First-principles data

| compound | symmetry | method | largest sphere-integrated spin magnetic moment [μB] | ΔE (lowest non-altermagnetic order minus lowest altermagnetic order) [meV per magnetic atom] |
|---|---|---|---|---|
| CrPd<sub>5</sub>Zn<sub>2</sub> | Pbam, orthorhombic | DFT (r2SCAN) | 3.23 | -32 |